r²SCAN+DMFT at 600 K with a fixed double counting run on 211 MAX phase vanadium aluminium carbide (V2AlC) finished: magnetic-ion share of the DMFT DOS at the gap edge where that share is smaller (0 if gapless or if a wide band sets the gap) = 0.00 %, electronic heat capacity coefficient by DMFT = 6.96 mJ/(mol K²); vs expt.: Sommerfeld coefficient 9.08 mJ/(mol K²) (MAX phase, low-temperature heat capacity)
PET-MAD, harmonic, at constant volume, on a structure that the potential relaxed and DFT didn't run on ScC3Bi4 [P3, No. 143] finished: harmonic heat capacity at 298 K by a learned potential = 148.8 J/(mol K)
r2SCAN meta-GGA run on Rb2CdP2O7 [P21/c] finished: vibrational entropy at 50 K = 44 J/(mol K), vibrational entropy at 100 K = 110 J/(mol K), vibrational entropy at 200 K = 214 J/(mol K), vibrational entropy at 298 K = 292 J/(mol K), vibrational entropy at 600 K = 460 J/(mol K), vibrational entropy at 1000 K = 601 J/(mol K)
r2SCAN meta-GGA run on TaVCr intermetallic [Imma, No. 74] finished: hull distance = 0.0 meV/atom, E_coh per atom = 5.47 eV/atom, DOS at EF = 0.44 per eV per atom, bare electronic specific heat coefficient γ = 3.12 mJ/(mol K²), crystallographic density Dx = 11 g cm⁻³, formation enthalpy with spin-orbit coupling = -0.105 eV/atom
r2SCAN meta-GGA run on Zn2In3Ga4 intermetallic [P-1, No. 2] finished: hull distance = 85 meV/atom, E_coh per atom = 2.31 eV/atom, DOS at EF = 0.33 per eV per atom, bare electronic specific heat coefficient γ = 7.02 mJ/(mol K²), crystallographic density Dx = 6.49 g cm⁻³
PBEsol+DMFT run on ErPd2Sn [Fm-3m], (110) surface, 4.7 Å film finished: electronic specific heat coefficient = 4.136 mJ/(mol K²)
r2SCAN meta-GGA run on Y4ZnSb [F-43m] finished: hull distance = 80 meV/atom, E_coh per atom = 3.96 eV/atom, DOS at EF = 0.68 per eV per atom, bare electronic specific heat coefficient γ = 9.60 mJ/(mol K²), crystallographic density Dx = 5.36 g cm⁻³, formation enthalpy with spin-orbit coupling = -0.548 eV/atom
PBEsol+DMFT run on Cr3W3Ge2 (chromium tungsten germanide) [R32, No. 155] finished: electronic specific heat coefficient = 15.008 mJ/(mol K²)
r²SCAN+U run on NiCr3(SO4)6 [R3, No. 146] finished: molar heat capacity at constant volume at 50 K = 78 J/(mol K), molar heat capacity at constant volume at 100 K = 214 J/(mol K), molar heat capacity at constant volume at 200 K = 411 J/(mol K), molar heat capacity at constant volume at 298 K = 537 J/(mol K), molar heat capacity at constant volume at 600 K = 724 J/(mol K), molar heat capacity at constant volume at 1000 K = 796 J/(mol K)
r²SCAN, harmonic, at constant volume run on LiNbWO6 (lithium niobium tungsten oxide) [R3, No. 146] finished: molar heat capacity at constant volume at 298 K (harmonic, r²SCAN) = 166.5 J/(mol K)
r2SCAN meta-GGA run on chalcopyrite CdSiSb2 finished: lowest optical phonon frequency at Γ (imaginary shown as negative) = 39.12 1/cm, direction-averaged CLTE at room temperature = 5.650 ×10⁻⁶ K⁻¹, macroscopic Grüneisen parameter at room temperature = 0.681, Cp(300 K) = 93.68 J/(mol K), S_298.15 = 154.60 J/(mol K)
r²SCAN+rVV10 run on ordered GaSe0.5S0.5 [P-3m1, No. 164] finished: vibrational entropy at 50 K = 8.0 J/(mol K), vibrational entropy at 100 K = 22.2 J/(mol K), vibrational entropy at 200 K = 46.8 J/(mol K), vibrational entropy at 298 K = 64.4 J/(mol K), vibrational entropy at 600 K = 97.6 J/(mol K), vibrational entropy at 1000 K = 122.8 J/(mol K)